TiZnCu2S4 (I-42m, tetragonal)
functional: r2SCAN
vibrational entropy (50 K): 29.6 J/(mol K)
vibrational entropy (100 K): 84.0 J/(mol K)
vibrational entropy (200 K): 176.8 J/(mol K)
vibrational entropy (298 K): 244.8 J/(mol K)
vibrational entropy (600 K): 376.8 J/(mol K)
vibrational entropy (1000 K): 476.8 J/(mol K)

Pd2RbCsO4 (Amm2, orthorhombic)
functional: r2SCAN
energy above hull: 51 meV/atom
cohesive energy: 3.58 eV/atom
states at Fermi level: 0.15 per eV per atom
unenhanced Sommerfeld coefficient: 2.88 mJ/(mol K²)
density: 4.51 g/cm³

AuV4C2S (11-20) (P-6m2, hexagonal), 4.5 Å thick film
functional: PBEsol+DMFT
electronic heat capacity coefficient γ: 13.552 mJ/(mol K²)

CuPd3Sr2As4 (P-4m2, tetragonal)
functional: r2SCAN
energy above hull: 16 meV/atom
cohesive energy: 3.90 eV/atom
states at Fermi level: 0.37 per eV per atom
unenhanced Sommerfeld coefficient: 8.7 mJ/(mol K²)
density: 7.22 g/cm³

AgMgSn2Se4 (P2/m)
functional: r2SCAN
energy above hull: 48 meV/atom
cohesive energy: 3.26 eV/atom
states at Fermi level: 0.18 per eV per atom
unenhanced Sommerfeld coefficient: 3.44 mJ/(mol K²)
density: 6.03 g/cm³
formation energy with spin-orbit coupling: -0.597 eV/atom

CaRhAl4Si2 (P4/mmm)
functional: PBEsol+DMFT
electronic heat capacity coefficient γ: 3.480 mJ/(mol K²)

Ba3GaAs (C2/m)
functional: r2SCAN+rVV10
energy above hull: 84 meV/atom
cohesive energy: 3.36 eV/atom
states at Fermi level: 0.21 per eV per atom
unenhanced Sommerfeld coefficient: 2.50 mJ/(mol K²)
density: 4.94 g/cm³

InAu2Zr3 (P4/mmm, tetragonal)
functional: r2SCAN
energy above hull: 45 meV/atom
cohesive energy: 4.89 eV/atom
states at Fermi level: 0.80 per eV per atom
unenhanced Sommerfeld coefficient: 11.34 mJ/(mol K²)
density: 10.65 g/cm³
formation energy with spin-orbit coupling: -0.525 eV/atom

ZnBeTe2 (Pmn21)
functional: r2SCAN+rVV10
vibrational entropy (50 K): 18.8 J/(mol K)
vibrational entropy (100 K): 50.4 J/(mol K)
vibrational entropy (200 K): 99.2 J/(mol K)
vibrational entropy (298 K): 133.6 J/(mol K)
vibrational entropy (600 K): 199.2 J/(mol K)
vibrational entropy (1000 K): 249.2 J/(mol K)

MnWNb14 (P4/mmm, tetragonal)
functional: r2SCAN
energy above hull: 17 meV/atom
cohesive energy: 6.32 eV/atom
states at Fermi level: 1.04 per eV per atom
unenhanced Sommerfeld coefficient: 39.2 mJ/(mol K²)
density: 9.06 g/cm³
formation energy with spin-orbit coupling: 0.008 eV/atom

Tc2CaCs3O8 (P-3m1, trigonal)
functional: r2SCAN
energy above hull: 58 meV/atom
cohesive energy: 4.82 eV/atom
states at Fermi level: 0.50 per eV per atom
unenhanced Sommerfeld coefficient: 16.7 mJ/(mol K²)
density: 4.51 g/cm³

SnPbSi6 (P-42m)
functional: PBEsol
lowest optical phonon at the zone centre (negative if imaginary): 53.40 cm⁻¹
mean linear thermal expansion coefficient at 300 K: 2.948 10⁻⁶/K
mean Grüneisen parameter at 300 K: 0.421
heat capacity at constant pressure at 300 K: 172.16 J/(mol K)
entropy at 298.15 K: 218.48 J/(mol K)